Computed values

r2SCAN predicts that Al1 Au1 O1 Se1 [Cmme, No. 67] (remark: without LO-TO splitting) has a top zone-centre optical mode of 571 cm-1.